Calculated properties

| formula | symmetry | theory | result |
|---|---|---|---|
| Pt₂ZrSe₅Te | Cm | HSE06+D3(BJ) | volume of the unit cell 403.7 Å³; number of formula units Z 2 |
| cesium orthotitanate | C2/m | DFT-r2SCAN | volume of the conventional unit cell 444.2 Å³; number of atoms in the cell 18 |
| vacancy-ordered double perovskite Rb2WCl6 | Fm-3m | PET-OMAD-S (machine-learned potential) | unit cell volume 954.5 Å³; number of atoms in the cell 36 |
| RbFrS₂ | Imm2 | r²SCAN+rVV10 | unit cell volume 323.9 Å³; number of atoms in the cell 8 |
| CaP₂N₄ | P2₁ | DFT-r2SCAN | volume of the conventional unit cell 320.9 Å³; number of atoms in the cell 28; volume per atom 11.46 Å³ |
| AgSrO₂ | P4/mmm | DFT-HSE06 | unit cell volume 59.39 Å³; number of atoms in the cell 4 |
| AgSr₈ | I4/mmm | PET-OMat-S (machine-learned potential) | unit cell volume (Z = 2) 874.3 Å³ |
| AlBiO₃ | P4mm | DFT-PBEsol | unit-cell volume (Z = 1) 58.37 Å³ |
| α-cadmium sulfate | - | r²SCAN+rVV10 | cell volume V (Z = 2) 143.7 Å³; volume per atom 11.98 Å³ |
| NaVCr3O8 | Cm | PBE+U | unit cell volume (26 atoms) 291.5 Å³; volume per atom 11.21 Å³ |
| NbWMoSe6 | Cm | r²SCAN+D3(BJ) | cell volume 374.9 Å³; number of atoms in the cell 18 |
| aluminum diboride | P6/mmm | HISS | volume of the unit cell (Z = 1) 24.96 Å³ |
| Zn₂Cd₃Te₅ | I4̄m2 | DFT-PBEsol | cell volume V 632.1 Å³; number of formula units Z 2 |
| OsRu₂CeB₂ | Cmmm | DFT-r2SCAN | cell volume 158.9 Å³; number of atoms in the cell 12 |
| cesium dichlorobromide | R3̄m | PET-MAD-S 1.6 (machine-learned potential) | unit-cell volume (hexagonal axes, Z = 3) 402.6 Å³; volume per atom 33.55 Å³ |
| EuFrBr₃ | Cmcm | r²SCAN+rVV10 | unit-cell volume (20 atoms) 763.0 Å³ |
| SnGaLiF₆ | Pc | DFT-r2SCAN | cell volume 243.5 Å³; number of atoms in the cell 18; volume per atom 13.53 Å³ |
| ScInGaCoO6 | R3 | r²SCAN+rVV10 | volume of the conventional unit cell (hexagonal axes) 313.9 Å³; number of formula units Z 3 |
| Zn₃Ba₂ | P3̄m1 | vdW-DF-cx | unit cell volume (5 atoms) 144.6 Å³; volume per atom 28.92 Å³ |
| PtHf₂Se₄TeS | Cm | HSE06+D3 | volume of the unit cell 437.8 Å³; number of formula units Z 2 |
| AlFe₃Na₄O₈ | P1 | r²SCAN+U | unit cell volume 212.3 Å³; number of formula units Z 1; volume per atom 13.27 Å³ |
| Pb₂Nb₂O₁₅Se₄ | C2/c | DFT (LDA) | unit cell volume 1359 Å³; number of formula units Z 4 |
| YAl4GaN6 | P3m1 | DFT (LDA) | unit cell volume 137.4 Å³; number of formula units Z 1 |
| Mo2TiTe6 | C2/m | BEEF-vdW | unit cell volume 502.3 Å³; number of formula units Z 2; volume per atom 27.90 Å³ |
| PbAl₂BaO₆ | R3̄ | DFT-HSE06 | volume of the unit cell (hexagonal axes) 441.5 Å³; number of formula units Z 3 |
| lead metagermanate | R3̄ | DFT-r2SCAN | cell volume V (hexagonal axes) 1630 Å³; number of atoms in the cell 90 |
| Ga₅Ge₂ | Cmce | DFT-r2SCAN | volume of the conventional unit cell (Z = 8) 1141 Å³ |
| Sr2ScNbO6 | I4/m | LAK | volume of the unit cell (Z = 2) 268.7 Å³ |
| Ti₃CN₂ | P3̄m1 | r²SCAN+D3(BJ) | volume of the unit cell (Z = 1) 57.42 Å³ |
| ZnZr₆Sb | Fm3̄m | r²SCAN+rVV10 | unit cell volume 673.0 Å³; number of formula units Z 4 |
| CoMoSi4 | P4/mmm | DFT-PBEsol | volume of the unit cell 74.75 Å³; number of atoms in the cell 6 |
| LaLiCs₂F₆ | Fm3̄m | DFT (LDA) | volume of the unit cell (40 atoms) 659.2 Å³ |